DFT results

Task: estimate the r2SCAN+rVV10 with HSE06 band edges result for the tetragonal GdVO4(110)/hexagonal CdBr2(0001) [4H polytype] heterointerface (remark: 4f levels left out).
Answer: valence offset (film less substrate) -1.01 eV and conduction offset (film less substrate) -0.44 eV

Q: What does hybrid DFT (HSE06) give for Th2B2O7 in P-1?
A: The calculated least direct gap is 6.35 eV, the density is 8.29 g/cm³ and the energy above competing phases is 42 meV/atom.

Q: What does r2SCAN+SOC give for PtPdB in P2/m (under biaxial strain of +2.25% in the (001) plane, other dimensions fixed)?
A: The density of states within about 0.2 eV of the Fermi level is 0.286 states/eV per atom.

Task: estimate the DFT (r2SCAN) result for W4Gd2O15 in P21/c.
Answer: electrons per atom (filled shells, O 2p) 4.8 and band centre from the valence band top (filled shells, O 2p) -1.91 eV